We ran optB86b-vdW on Mo$_3$VS$_5$Se$_3$ (P3m1) (remark: another spin order may be lower) and found that its magnetic moment is 0.74 μB/formula unit.